Calculated properties

[SevenNet-l3i5 (machine-learned potential)] N5NbZr4 [R-3m]: unit cell volume (hexagonal axes) = 360.7 Å³, number of formula units Z = 3